Calculated properties

La2Zr2O7 (lanthanum zirconium oxide) [Fd-3m], missing Zr atom (V_Zr) by HSE06 hybrid DFT → transition level above valence band (+4/+3) 0.77 eV, transition level below conduction band (+4/+3) 4.83 eV, transition level above valence band (+3/+1) 1.50 eV, transition level below conduction band (+3/+1) 4.10 eV
zinc-blende GaAs [F-43m], Ga-site Zn next to As-site O (Zn_Ga–O_As) by HSE06 hybrid DFT (remark: the host may rearrange around O_As–Zn_Ga(-2); at or just beyond a band edge in HSE06) → transition level above valence band (0/-2) 1.39 eV, transition level below conduction band (0/-2) -0.04 eV